{"formula": "CsCl-type CaTl", "sg": "Pm-3m", "xc": "r²SCAN+rVV10", "net transport spin polarization along the majority-spin direction [%]": 0.0, "rms Fermi velocity [10⁵ m/s]": 10.81, "minimum plasma energy ħω_p over all directions [eV]": 6.85, "resistivity–mean free path product [10⁻¹⁶ Ω m²]": 11.6, "ρλ along the best axis [10⁻¹⁶ Ω m²]": 11.6, "ρλ along the worst axis [10⁻¹⁶ Ω m²]": 11.6}
{"formula": "LaH", "sg": "P42/mmc", "xc": "r²SCAN+rVV10", "net transport spin polarization along the majority-spin direction [%]": 0.0, "rms Fermi velocity [10⁵ m/s]": 4.34, "minimum plasma energy ħω_p over all directions [eV]": 3.54, "resistivity–mean free path product [10⁻¹⁶ Ω m²]": 15.8, "ρλ along the best axis [10⁻¹⁶ Ω m²]": 14.9, "ρλ along the worst axis [10⁻¹⁶ Ω m²]": 18.0}
{"formula": "Pd₃Ca₄H₉", "sg": "Immm", "xc": "r²SCAN+rVV10", "net transport spin polarization along the majority-spin direction [%]": 0.0, "rms Fermi velocity [10⁵ m/s]": 6.94, "minimum plasma energy ħω_p over all directions [eV]": 2.78, "resistivity–mean free path product [10⁻¹⁶ Ω m²]": 20.6, "ρλ along the best axis [10⁻¹⁶ Ω m²]": 15.8, "ρλ along the worst axis [10⁻¹⁶ Ω m²]": 43.3}
{"formula": "Bi₄Pd₂Cs", "sg": "P4/mmm", "xc": "r²SCAN+rVV10", "net transport spin polarization along the majority-spin direction [%]": 0.0, "rms Fermi velocity [10⁵ m/s]": 5.85, "minimum plasma energy ħω_p over all directions [eV]": 1.50, "resistivity–mean free path product [10⁻¹⁶ Ω m²]": 18.4, "ρλ along the best axis [10⁻¹⁶ Ω m²]": 13.1, "ρλ along the worst axis [10⁻¹⁶ Ω m²]": 94.5}